DFT results

r2SCAN+rVV10 predicts that barium mercury oxide (BaHgO2) [#166] has a unit cell volume (hexagonal axes, 12 atoms) of 280.6 Å³.
MACE-MPA-0 (machine-learned potential) predicts that copper cobalt antimonide (Cu3CoSb2) [#99] has a unit cell volume (6 atoms) of 93.36 Å³.
r2SCAN+D3(BJ) predicts that GeBiTe3 [#162] has a volume of the conventional unit cell of 341.4 Å³ and a number of formula units Z of 2.
r2SCAN+U predicts that manganese iron fluoride (MnFeF8) [#44] has a unit cell volume (20 atoms) of 232.2 Å³ and a volume per atom of 11.61 Å³.
MS2 gives NaCl-type LiI a cell volume V (8 atoms) of 211.3 Å³ and a volume per atom of 26.41 Å³.
PET-OMAD-S (machine-learned potential) gives zirconium niobium carbide (ZrNb3C4) [#166] a unit cell volume (hexagonal axes, 24 atoms) of 273.6 Å³ and a volume per atom of 11.40 Å³.
DFT-PBE gives manganese vanadium oxide (MnVO3) [#148] a conventional cell volume (hexagonal axes, Z = 6) of 310.5 Å³.
DFT-PBEsol gives Ni2SiS3 [#44] a conventional cell volume of 188.2 Å³, a number of formula units Z of 2 and a volume per atom of 15.68 Å³.